Simulation summary

According to GGA-PBEsol, tetragonal MgFeCu2N (P4/mmm, no. 123) has a conventional cell volume (Z = 1) of 58.27 Å³.